Calculated properties

Formula & Symmetry & Method & Result \\
\hline
ZnSnO3 & Ibam & MACE-MPA-0 (machine-learned potential) & unit-cell volume 730.4 Å³; number of atoms in the cell 40; volume per atom 18.26 Å³ \\
Ba2NdAlO5 & P21 & r²SCAN & unit-cell volume 302.2 Å³; number of atoms in the cell 18 \\
La2Pd4GeSb3 & P-4m2 & r²SCAN & unit-cell volume (10 atoms) 220.8 Å³ \\
LiH3F4 & Cmc21 & r²SCAN & unit-cell volume (Z = 4) 460.2 Å³ \\
Cs2NiTe3 & Cmcm & r²SCAN+rVV10 & unit-cell volume 939.8 Å³; number of atoms in the cell 24; volume per atom 39.16 Å³ \\
CsCl-type PtAl & - & HSE06 & unit-cell volume 28.79 Å³; number of formula units Z 1 \\
AgNiPdSn & Amm2 & PBEsol & unit-cell volume (Z = 4) 247.4 Å³ \\
Hf2GeO6 & I41/a & r²SCAN & unit-cell volume (Z = 8) 766.8 Å³ \\